Within rev-vdW-DF2, IrSi<sub>2</sub> (Cmce) is found to have a volume of the unit cell (Z = 8) of 357.4 Å³.
Within r2SCAN meta-GGA, Nb<sub>5</sub>Rh<sub>6</sub>Au (Immm) is found to have a volume of the unit cell (24 atoms) of 373.4 Å³.